{"compound": "Ge6Pd4Y3", "space_group": "P2_1/m", "method": "r2SCAN meta-GGA", "energy of formation [eV per atom]": -0.78}
{"compound": "I2Pb", "space_group": "P6_3mc", "method": "r2SCAN+rVV10 shifted to the HSE06 gap", "onset of direct absorption at 1 per μm [eV]": 3.25, "calculated onset above band gap [eV]": 0.32, "onset of direct absorption at 10 per μm [eV]": 3.73, "direct absorption at 589 nm [per μm]": 0.00, "efficiency of an ideal solar cell 0.5 μm thick by direct absorption [%]": 3.1}
{"compound": "9R-BaO3Si", "system": "Si_{i} center", "method": "r2SCAN with HSE06 band edges", "remark": "further charges may be stable", "emission width at 300 K (electron capture at charge +4) [eV]": 1.00}
{"compound": "Ca4H12Rh3", "space_group": "Im-3m", "method": "r2SCAN meta-GGA", "colour CIELAB (L*)": 73, "colour CIELAB (a*)": 22, "colour CIELAB (b*)": 88, "colour CIELAB (C*)": 90}
{"compound": "C13H19NO5", "space_group": "P2_1", "method": "r2SCAN+rVV10", "field gradient Vzz (N) [×10²¹ V/m²]": -8.55, "field gradient's asymmetry (N)": 0.11, "quadrupole coupling size (N) [MHz]": 4.23, "highest NQR line (N) [MHz]": 3.28}
{"compound": "Co3GeRuSi3", "space_group": "R3", "system": "-3% biaxial strain parallel to (0001), zero out-of-plane strain", "method": "DFT-LDA", "calculated band gap [eV]": 0.00}
{"compound": "film of Ti3InN (111) (Pm-3m) on Bi2TeO6 (110) (Cmce)", "method": "r2SCAN+rVV10 with HSE06 band edges", "remark": "this method failed a lab check: a barrier's change between two metals on one substrate", "electron barrier [eV]": -0.01, "hole barrier [eV]": 2.98}
{"compound": "Kr", "space_group": "Fm-3m", "method": "HSE06+BSE", "remark": "doubtful: the result may owe much to the strain of another method's geometry", "binding energy of the lowest direct exciton [eV]": 2.051, "refractive index at 589 nm with excitons": 1.469, "measured": "Kr (solid, Fm-3m): exciton binding energy 1.53 eV (depends on the exciton model applied), refractive index 1.367 (at 589 nm, 67 K)"}